Formula  Symmetry  Theory  Remark  Total spin moment per formula unit [μB]
NaMnHS  Cc, no. 9  r2SCAN+rVV10  -  0.00
2H-VSe2  P63/mmc  r2SCAN+rVV10  -  0.00
NaNbI2Cl6  P-1, no. 2  optB86b-vdW  -  0.00
DyPt2Ga  P63/mmc, no. 194  DFT (PBE)  4f moments left out  0.00